First-principles data

Task: estimate the PBEsol+DMFT at 600 K result for SrGdNiO4 (I4mm).
Answer: relative spectral weight of the magnetic ions at the poorer edge of that gap 0.00 %